Computed values

With r²SCAN, we obtain for Y₄Rh₄Pb₃Si (space group I4mm, No. 107) a unit-cell volume of 531.7 Å³ and a number of atoms in the cell of 24. Calculations on Li₂Cu₅S₅ (space group C2, No. 5) with PBEsol yield a unit-cell volume of 366.0 Å³ and a number of atoms in the cell of 24. With rVV10, we obtain for AlB₂As₃ (space group P3m1, No. 156) a unit-cell volume of 214.8 Å³ and a number of formula units Z of 2. With r²SCAN, we obtain for NiCrO3 (space group R-3) a unit-cell volume (hexagonal axes, 30 atoms) of 281.4 Å³ and a volume per atom of 9.380 Å³. With PET-OMAD-S (machine-learned potential), we obtain for Mg₂Sn₄Se₅Te (space group P3m1, No. 156) a unit-cell volume of 303.3 Å³, a number of formula units Z of 1 and a volume per atom of 25.28 Å³. Calculations on La3CuTiSe7 (space group P63) with r²SCAN yield a unit-cell volume of 624.9 Å³ and a number of formula units Z of 2. With HSE06+D3, we obtain for Al₂GeS₄ (space group P31m, No. 157) a unit-cell volume (21 atoms) of 437.2 Å³. Calculations on AlRuO3 (space group R32) with r²SCAN yield a unit-cell volume (hexagonal axes, Z = 6) of 284.1 Å³. With r2SCAN+rVV10, we obtain for ZnSbP (space group P3m1) a unit-cell volume (3 atoms) of 59.35 Å³. Calculations on rock-salt ScSb (space group Fm-3m) with PBEsol yield a unit-cell volume (Z = 4) of 196.1 Å³. Calculations on NiCo₂Al₃ (space group I4/mmm, No. 139) with PBEsol yield a unit-cell volume of 274.4 Å³ and a number of atoms in the cell of 24. With EAM (force field), we obtain for Pt₄Pd (space group C2/m, No. 12) a unit-cell volume of 149.3 Å³ and a number of atoms in the cell of 10. With PBEsol, we obtain for Na₇Co₂O₆ (space group C2/c, No. 15) a unit-cell volume of 848.4 Å³ and a number of atoms in the cell of 60. With r²SCAN, we obtain for Zn₃BN₃ (space group P2₁3, No. 198) a unit-cell volume of 311.9 Å³ and a number of atoms in the cell of 28. Calculations on SiGe (space group P2₁, No. 4) with PBEsol yield a unit-cell volume of 227.9 Å³ and a number of formula units Z of 6. With LDA, we obtain for half-Heusler MgCuSb (space group F-43m, No. 216) a unit-cell volume (Z = 4) of 230.5 Å³ and a volume per atom of 19.21 Å³. Calculations on Sn₃PbSe₄ (space group Pm-3m, No. 221) with PBEsol yield a unit-cell volume (8 atoms) of 214.3 Å³. With PBEsol, we obtain for MgZn₂STeSe (space group C2, No. 5) a unit-cell volume (Z = 4) of 581.9 Å³ and a volume per atom of 24.25 Å³. With r2SCANh, we obtain for Ni₂O₃ (space group R-3, No. 148) a unit-cell volume (hexagonal axes) of 267.9 Å³ and a number of formula units Z of 6. Calculations on LaRhAu₂ (space group I4/mmm, No. 139) with vdW-DF-C09 yield a unit-cell volume (Z = 2) of 152.8 Å³ and a volume per atom of 19.10 Å³. Calculations on Cr₃N₂ (space group R-3m, No. 166) with r2SCAN+rVV10 yield a unit-cell volume (hexagonal axes, 15 atoms) of 130.0 Å³. With PBEsol, we obtain for PrFeSiGe (space group Amm2, No. 38) a unit-cell volume of 273.0 Å³ and a number of atoms in the cell of 16. With EAM (force field), we obtain for Zr₄CoAu (space group I422, No. 97) a unit-cell volume (Z = 2) of 246.2 Å³. With r²SCAN, we obtain for Zn₄HfN₄ (space group Pnnm, No. 58) a unit-cell volume (18 atoms) of 210.6 Å³ and a volume per atom of 11.70 Å³.